First-principles data

crystal  space group  functional  result
Ga2SeS  R3m  SevenNet-l3i5+D3(BJ) (machine-learned potential)  volume of the unit cell (hexagonal axes, 12 atoms) 277.1 Å³
Sn2Ni8Sb  No. 71  r²SCAN+rVV10  cell volume 291.1 Å³; number of formula units Z 2
SnBaH  No. 63  r²SCAN  volume of the conventional unit cell 329.3 Å³; number of atoms in the cell 12
SnNbZr  No. 139  LDA  conventional cell volume 244.4 Å³; number of atoms in the cell 12; volume per atom 20.37 Å³
SiPb  No. 194  optB86b-vdW  unit cell volume (4 atoms) 100.4 Å³
Zr3GeO  No. 63  r²SCAN  unit-cell volume (Z = 4) 335.9 Å³
HoPtIn  P-62m  r²SCAN  volume of the unit cell (9 atoms) 192.3 Å³; volume per atom 21.37 Å³
FeNiSiO4  No. 74  r²SCAN+U  conventional cell volume (Z = 4) 271.0 Å³; volume per atom 9.680 Å³